- Cu2CoSiO5 (C2/m): r2SCAN+U volume of the conventional unit cell (36 atoms) 411.1 Å³, volume per atom 11.42 Å³
- FeCrVO7 (Pm): PBE volume of the conventional unit cell 600.4 Å³, number of formula units Z 2, volume per atom 30.02 Å³
- Sr2LaTa3O11 (Immm): HSE06 volume of the conventional unit cell 487.6 Å³, number of formula units Z 2, volume per atom 14.34 Å³
- TaSi3C4 (P3m1): MACE-MPA-0 (machine-learned potential) volume of the conventional unit cell 92.19 Å³, number of formula units Z 1
- CaLaAg2 (Fm-3m): r2SCAN volume of the conventional unit cell (Z = 4) 421.3 Å³
- GaAsO4 (C2221): PBEsol volume of the conventional unit cell (24 atoms) 360.8 Å³, volume per atom 15.03 Å³
- RuAl4 (P-421c): r2SCAN volume of the conventional unit cell 156.9 Å³, number of formula units Z 2
- MgTiPt6 (P4/mmm): PBEsol volume of the conventional unit cell 118.6 Å³, number of formula units Z 1
- C6O2N4S2 (P-1): r2SCAN+D4 volume of the conventional unit cell 192.4 Å³, number of atoms in the cell 14
- BaNi2B2C2 (I4/mmm): PBE volume of the conventional unit cell (14 atoms) 177.7 Å³, volume per atom 12.69 Å³
- VNi5Rh2 (Pbam): r2SCAN volume of the conventional unit cell (16 atoms) 186.9 Å³, volume per atom 11.68 Å³
- TiMo3 (Immm): PBEsol volume of the conventional unit cell 122.1 Å³, number of atoms in the cell 8, volume per atom 15.26 Å³